Computed values

| formula | space group | case | theory | energy relative to the unstrained structure [meV/atom] | average of the two in-plane principal stresses (tension taken as positive) [GPa] |
|---|---|---|---|---|---|
| Ga2B3N5 | Cm | (010) biaxial strain, ε = +0.75% | GGA-PBEsol | 1.799 | 5.160 |